[GGA-PBE] BaPtSb [#187]: unit cell volume (Z = 1) = 91.27 Å³
[GGA-PBEsol] NbO₈Ru₂V [#71]: unit cell volume (Z = 2) = 251.3 Å³
[r2SCAN+rVV10] O₅STe [#9]: unit cell volume (Z = 4) = 381.4 Å³
[HSEsol] Ba₂Br₃Cl₃Sn [#157]: unit cell volume (Z = 1) = 261.7 Å³
[r²SCAN] PdSb₂ [#205]: unit cell volume = 277.8 Å³, number of formula units Z = 4, volume per atom = 23.15 Å³
[r2SCAN+rVV10] CaPdTe [#216]: unit cell volume (Z = 4) = 288.6 Å³
[GGA-PBEsol] CuIrS₃ [#12]: unit cell volume = 332.4 Å³, number of formula units Z = 4, volume per atom = 16.62 Å³
[CHGNet 0.3.0 (machine-learned potential)] SiO2 [Imma]: unit cell volume (24 atoms) = 456.4 Å³
[r²SCAN] gupeiite (Fe₃Si) (remark: doubtful): unit cell volume = 180.4 Å³, number of atoms in the cell = 16, volume per atom = 11.28 Å³
[r²SCAN] Er₂Zn₁₇ [#166]: unit cell volume (hexagonal axes) = 870.4 Å³, number of atoms in the cell = 57
[r²SCAN] MgAgSb [F-43m]: unit cell volume = 276.0 Å³, number of formula units Z = 4
[r²SCAN] CrMgO₄ [#63]: unit cell volume (24 atoms) = 289.2 Å³
[LDA] CdSSeZn [#156]: unit cell volume = 182.5 Å³, number of formula units Z = 2
[r²SCAN] O₈ScTa₂V [#3]: unit cell volume = 136.2 Å³, number of formula units Z = 1, volume per atom = 11.35 Å³
[r2SCAN+rVV10] GdIS [#59]: unit cell volume (Z = 2) = 209.3 Å³
[SevenNet-0 (machine-learned potential)] BiNbO₆Sr₂ [#123]: unit cell volume = 156.1 Å³, number of atoms in the cell = 10